First-principles data

[r2SCAN+rVV10] Ba6RhSb2 (space group P-62m): states at Fermi level with spin-orbit coupling = 0.80 per eV per atom
[r²SCAN] HfTiNb14 (space group Cmmm): states at Fermi level with spin-orbit coupling = 1.46 per eV per atom, cohesive energy with spin-orbit coupling = 6.20 eV/atom
[r2SCAN+rVV10] Nd5Bi3 (space group P63/mcm): states at Fermi level with spin-orbit coupling = 0.81 per eV per atom
[r²SCAN] Zr2Ir3Al (space group P63/mmc): states at Fermi level with spin-orbit coupling = 0.73 per eV per atom, cohesive energy with spin-orbit coupling = 6.63 eV/atom
[r²SCAN] NiPt6Al (space group Fmmm): states at Fermi level with spin-orbit coupling = 0.88 per eV per atom, cohesive energy with spin-orbit coupling = 5.21 eV/atom
[r²SCAN] HfZrAg3 (space group P4/nmm): states at Fermi level with spin-orbit coupling = 0.29 per eV per atom
[r²SCAN] Ca2Pt3Ga4Si (space group P-4m2): states at Fermi level with spin-orbit coupling = 0.39 per eV per atom
[r²SCAN] SrAu2Zn5 (space group Immm): states at Fermi level with spin-orbit coupling = 0.37 per eV per atom
[r²SCAN] PdAu2 (space group C2/m): states at Fermi level with spin-orbit coupling = 0.33 per eV per atom
[r²SCAN] Sr2Ni2Au (space group Immm): states at Fermi level with spin-orbit coupling = 0.51 per eV per atom
[r²SCAN] IrPdAl4 (space group C2/m): states at Fermi level with spin-orbit coupling = 0.19 per eV per atom
[r²SCAN] Fe5CoIr6 (space group C2/m): states at Fermi level with spin-orbit coupling = 0.59 per eV per atom, cohesive energy with spin-orbit coupling = 5.64 eV/atom
[r²SCAN] CaIrPtGe2 (space group I-4m2): states at Fermi level with spin-orbit coupling = 0.34 per eV per atom
[r²SCAN] ZrPtZn5 (space group P4/mmm): states at Fermi level with spin-orbit coupling = 0.30 per eV per atom, cohesive energy with spin-orbit coupling = 3.00 eV/atom
[r2SCAN+U] TlAcMn2O6 (space group Imm2): states at Fermi level with spin-orbit coupling = 0.18 per eV per atom
[r²SCAN] Ba2Pt6SnSi (space group C2/m): states at Fermi level with spin-orbit coupling = 0.27 per eV per atom